Calculated properties

Crystal  Symmetry  Method  Result
RbMnScTe3  Cmcm  r2SCAN+rVV10  electron mass parallel to the c-axis 0.77 m_0; electron effective mass along the a axis 1.4 m_0; m_e*[010] 37 m_0
RuSbO4  P21/c  DFT (r2SCAN)  m_e*[010] 2.0 m_0; electron mass parallel to the c-axis 2.4 m_0
SrFeOS  P21/m, no. 11  DFT (r2SCAN)  m_e*[010] 1.0 m_0; effective electron mass at 2° to the c direction 1.2 m_0; electron effective mass at 2° from the normal to the bc plane 5.2 m_0
potassium bismuth oxide K5BiO5  C2/c, no. 15  DFT (r2SCAN)  effective electron mass at 7° to the [10−1] direction 0.55 m_0; m_e*[010] 0.64 m_0; electron effective mass at 20° from the normal to the bc plane 0.67 m_0